Calculated properties

* Ruddlesden–Popper Cs2SnI2Cl2 in I4/mmm: r2SCAN + spin-orbit coupling r2SCAN band gap with spin-orbit coupling 1.49 eV [observed: band gap = 2.62 eV]
* Pt4Ti3Si4 in Immm, orthorhombic: r2SCAN C44 66.4 GPa, C55 79.0 GPa, C66 88.1 GPa